Computed values

| compound | symmetry | method | remark | result |
|---|---|---|---|---|
| In<sub>3</sub>NiPd | P3m1 | TM | - | cell volume (Z = 1) 92.43 Å³; volume per atom 18.49 Å³ |
| Al<sub>4</sub>Ir<sub>5</sub>Ge | P4/mmm | HISS | - | cell volume (10 atoms) 133.9 Å³ |
| GaAlZn<sub>3</sub>CdAu<sub>2</sub>S<sub>8</sub> | P1 | MACE-MPA-0 (machine-learned potential) | - | cell volume (16 atoms) 350.2 Å³; volume per atom 21.89 Å³ |
| TiInCuSe<sub>2</sub>S | Cmcm | r²SCAN | - | cell volume (Z = 4) 493.0 Å³; volume per atom 20.54 Å³ |
| MoYGe<sub>3</sub> | P6<sub>3</sub>/mmc | r²SCAN | - | cell volume (Z = 2) 189.0 Å³; volume per atom 18.90 Å³ |
| GePN<sub>3</sub> | P2<sub>1</sub> | r²SCAN | - | cell volume 119.5 Å³; number of formula units Z 2 |
| GaSr<sub>5</sub> | P4/mmm | r²SCAN | - | cell volume (Z = 1) 278.4 Å³; volume per atom 46.39 Å³ |
| Al<sub>17</sub>Ga<sub>18</sub>Ge<sub>2</sub>As<sub>35</sub> | P1 | r²SCAN | - | cell volume 1645 Å³; number of atoms in the cell 72 |
| melilite-type ZnCa<sub>2</sub>Si<sub>2</sub>O<sub>7</sub> | - | GGA-PBE | - | cell volume (24 atoms) 315.1 Å³ |
| NbZr<sub>5</sub> | P-62m | r²SCAN | - | cell volume (6 atoms) 135.1 Å³ |
| Ga<sub>2</sub>In<sub>3</sub>PSb<sub>4</sub> | Imm2 | PET-OMAD-S (machine-learned potential) | - | cell volume 602.5 Å³; number of formula units Z 2; volume per atom 30.12 Å³ |
| tellurium(IV) chloride | C2/c | B3LYP | it relaxed far from the starting structure | cell volume (80 atoms) 8277 Å³ |
| AuCs<sub>3</sub>Ge<sub>4</sub> | Pmmn | GGA-PBEsol | - | cell volume (16 atoms) 562.2 Å³ |
| CaSrP<sub>2</sub>Se<sub>6</sub> | R3 | r²SCAN+rVV10 | - | cell volume (hexagonal axes) 828.0 Å³; number of formula units Z 3; volume per atom 27.60 Å³ |
| InTl<sub>2</sub>NaF<sub>6</sub> | Fm-3m | r²SCAN | - | cell volume (Z = 4) 647.2 Å³ |
| CaLaCo4As4 | P4/mmm | PET-OMat-S (machine-learned potential) | - | cell volume (10 atoms) 170.1 Å³ |